DFT results

formula & space group & system & functional & result \\
\hline
orthorhombic AgTaS3 & Cmcm & holes & HSE06 with spin–orbit coupling & maximum S²σ/τ at room temperature 4.0 ×10¹⁰ W/(m K² s); maximum S²σ/τ at 600 K 11 ×10¹⁰ W/(m K² s); maximum S²σ/τ at 900 K 20 ×10¹⁰ W/(m K² s) \\
Fm-3m YN(100) on Fm-3m LiCl(100) & - & - & r2SCAN+rVV10 with HSE06 band edges & Ev(YN) - Ev(LiCl) 2.11 eV; Ec(YN) - Ec(LiCl) -4.72 eV \\